{"compound": "SbSe2F", "space_group": "No. 131", "method": "SevenNet-0 (machine-learned potential)", "unit-cell volume (8 atoms) [Å³]": 273.7}
{"compound": "WC-type NbN", "space_group": "No. 187", "method": "PBE", "unit cell volume [Å³]": 21.89, "number of atoms in the cell": 2}
{"compound": "rock-salt TiC", "space_group": "No. 225", "method": "TM", "cell volume V (Z = 4) [Å³]": 80.78}
{"compound": "ZnGaNS", "space_group": "No. 26", "method": "HSE06", "cell volume (8 atoms) [Å³]": 121.4}
{"compound": "nickel iron gallium germanide Ni3FeGaGe3", "space_group": "No. 26", "method": "PBE", "unit cell volume (16 atoms) [Å³]": 219.0}
{"compound": "Au2As2S3TeSe2", "space_group": "Cm", "method": "PBE", "conventional cell volume [Å³]": 555.4, "number of formula units Z": 2}
{"compound": "KP3O8", "space_group": "No. 12", "method": "AM05", "cell volume [Å³]": 304.9, "number of atoms in the cell": 24}
{"compound": "Sc3Ge2N3O4", "space_group": "No. 119", "method": "PBEsol", "unit cell volume (24 atoms) [Å³]": 252.4, "volume per atom [Å³]": 10.52}
{"compound": "SrLaGaO4", "space_group": "Cmcm", "method": "HSEsol", "unit cell volume (28 atoms) [Å³]": 361.8, "volume per atom [Å³]": 12.92}
{"compound": "titanium nickel silicide TiNiSi2", "space_group": "No. 123", "method": "PET-OMat-S (machine-learned potential)", "cell volume V [Å³]": 51.28, "number of formula units Z": 1}
{"compound": "RuNi3Ti3Al", "space_group": "R3m", "method": "PBEsol", "unit cell volume (hexagonal axes) [Å³]": 319.7, "number of formula units Z": 3}
{"compound": "HfMn2AsP", "space_group": "I4mm", "method": "PBEsol", "unit cell volume (Z = 2) [Å³]": 136.2}
{"compound": "cesium cadmium arsenide CsCdAs", "space_group": "No. 129", "method": "r²SCAN+rVV10", "volume of the unit cell [Å³]": 185.0, "number of formula units Z": 2}
{"compound": "CdCrF6", "space_group": "R-3", "method": "r2SCAN", "cell volume V (hexagonal axes) [Å³]": 319.5, "number of atoms in the cell": 24}
{"compound": "intermetallic LaAg3Zn2", "space_group": "No. 194", "method": "r2SCAN", "unit-cell volume [Å³]": 243.3, "number of formula units Z": 2}
{"compound": "intermetallic ZrGa2Al3", "space_group": "No. 115", "method": "HSE06", "cell volume (6 atoms) [Å³]": 108.8}